r²SCAN gives Co2Sc2Mg3 in C2/m (uniaxial [001] strain of -1.6%) a unit cell dimension a of 9.663 angstrom, a lattice parameter b of 4.050 angstrom, a c-axis lattice parameter of 6.599 angstrom, a ρ of 3.645 g/cm^3, a ⟨d_NN⟩ of 2.513 angstrom and a minimum first-shell coordination distance d_min of Mg of 2.622 angstrom. r²SCAN gives Sn4Pt2Cr in R-3m a small-sphere absorption in water over the 400–700 nm range of 14 μm²/μm³ and a small-sphere absorption in water over the 700–1350 nm range of 5.7 μm²/μm³. r²SCAN gives Ca3Ga4Al7 in C2/m an atomic volume of 19 Å^3/atom. r²SCAN predicts that AlCuNi3La in P2/m (remark: metallic, and in good metals electrons carry most of the heat) has a ratio of bulk to shear moduli (K/G) of 2.46, a longitudinal elastic wave velocity (v_l) of 5.06 km/s, a transverse elastic wave velocity v_t of 2.59 km/s, a mean sound velocity v_m of 2.91 km/s, a Debye temperature T_D of 350 K and a lower limit of lattice thermal conductivity of 0.94 W/mK. r²SCAN gives CaSr2BN3 in P4/mmm an enthalpy of formation of -1.1 eV per atom. r²SCAN predicts that Pt3Ru in P4/mmm has a nearest-neighbour Ru–Pt distance of 2.69 angstrom and a minimum Pt–Pt interatomic distance of 2.75 angstrom. r2SCAN + spin-orbit coupling gives AgCo4Ti5 in P4/mmm a spin magnetization of 0.39 T. r2SCAN+rVV10 shifted to the HSE06 gap gives CaGeCl4 in C2 a n (λ = 589 nm, E nearly ⊥ bc) of 1.90, a refractive index at 589 nm for light polarized along b of 1.95 and an index of refraction at 589 nm for light polarized 8° from the c-axis of 2.00.